Calculated properties

DFT-r2SCAN predicts that HfB12 [Fm-3m] has a computed electronic band gap of 0.00 eV.
DFT-HSE06 predicts that TiSnS4 [P2/m] has a computed electronic band gap of 0.44 eV.
DFT-r2SCAN gives AlPt6Ca2B [R-3m] a computed electronic band gap of 0.00 eV.
DFT-r2SCAN predicts that VMoNi4 [C2/m] has a computed electronic band gap of 0.00 eV.